DFT results

[r2SCAN+U] NiCoIr2O6 (space group P-1): unit cell volume = 223.2 Å³, number of formula units Z = 2
[HSE06] ruthenium phosphide (RuP) (space group #12): unit cell volume = 106.5 Å³, number of atoms in the cell = 8
[r2SCAN+rVV10] potassium zinc aluminum phosphide (K2Zn2Al7P9) (space group #44): unit cell volume = 861.2 Å³, number of atoms in the cell = 40, volume per atom = 21.53 Å³
[r2SCAN] Ba2As (space group P-3m1): unit cell volume (6 atoms) = 325.9 Å³
[PBE] B2 IrAl (space group #221): unit cell volume = 27.54 Å³, number of formula units Z = 1
[r2SCAN] LaNdThAl6 (space group P-6m2): unit cell volume = 218.8 Å³, number of formula units Z = 1, volume per atom = 24.31 Å³
[r2SCAN] Ti2Mo6Al intermetallic (space group #164): unit cell volume (Z = 1) = 140.1 Å³
[PET-OMat-S (machine-learned potential)] Sb4Bi3Br3 (space group #12): unit cell volume = 704.7 Å³, number of formula units Z = 2, volume per atom = 35.23 Å³
[PET-MAD-S 1.6 (machine-learned potential)] Ga2SbSe4 (space group I4/m): unit cell volume = 379.8 Å³, number of atoms in the cell = 14
[PBEsol] CuSbS2 (space group #38): unit cell volume = 147.7 Å³, number of atoms in the cell = 8
[PBE] MnNi4B2Ge (space group #140): unit cell volume (32 atoms) = 327.4 Å³
[LDA+SOC] L21 ScCu2In: unit cell volume (16 atoms) = 243.5 Å³
[r2SCAN] lithium yttrium fluoride (LiYF4) (space group #125): unit cell volume = 140.6 Å³, number of formula units Z = 2
[r2SCAN+U] potassium iron plutonium oxide (K2FePuO6) (space group #225): unit cell volume (Z = 4) = 524.8 Å³, volume per atom = 13.12 Å³
[MACE-MPA-0 (machine-learned potential)] lithium manganese iridium oxide (Li7Mn4IrO12) (space group #5): unit cell volume (Z = 2) = 451.6 Å³
[rev-vdW-DF2] magnesium titanium oxide (MgTiO3) (space group #99): unit cell volume (5 atoms) = 62.30 Å³
[HSE06] YCdAsO (space group #129): unit cell volume (8 atoms) = 151.8 Å³, volume per atom = 18.98 Å³
[r2SCAN] RuCoNiPdSi8 (space group #160): unit cell volume (hexagonal axes) = 502.7 Å³, number of formula units Z = 3
[BEEF-vdW] AgAl5 (space group P-62m): unit cell volume (Z = 1) = 101.9 Å³
[HSE06] calcium lanthanum tantalum oxide (Ca2LaTaO6) (space group #7): unit cell volume (20 atoms) = 272.6 Å³
[PBE+D3] Pd2MnSn intermetallic (space group #225): unit cell volume = 255.2 Å³, number of atoms in the cell = 16
[r2SCAN+rVV10] Cd4PCl5 (space group #12): unit cell volume (20 atoms) = 470.6 Å³
[revTPSS] CsGeB3O7 (space group Pna21): unit cell volume (Z = 4) = 686.9 Å³
[r2SCAN+rVV10] C28H28N2O8 (space group #2): unit cell volume = 606.5 Å³, number of atoms in the cell = 66